Calculated properties

1. Fd-3m MgAl2O4(100) on Pm-3m RuAl(100): r²SCAN+rVV10 (remark: this method missed its lab check) static permittivity of the film's bulk crystal along the normal 7.88, electronic permittivity of the film's bulk crystal along the normal 2.94
2. monoclinic Y2SiO5(20-1)/phosphorene junction, which rearranged: r²SCAN+rVV10 (remark: this method missed its lab check) static permittivity of the film's bulk crystal along the normal 10.8, electronic permittivity of the film's bulk crystal along the normal 3.33
3. Pnma SrZrO3(010) on Fm-3m Ir(100): r²SCAN+rVV10 (remark: this method missed its lab check) static permittivity of the film's bulk crystal along the normal 36.0, electronic permittivity of the film's bulk crystal along the normal 4.25